First-principles data

Task: estimate the r2SCAN+rVV10 result for Ta2PdSe6 in C2/m.
Answer: elastic constant (C44) 16.7 GPa, elastic constant (C55) 15.0 GPa, elastic constant (C66) 9.9 GPa, elastic constant (C15) 4.4 GPa, elastic constant (C25) 1.8 GPa and elastic constant (C35) 13.4 GPa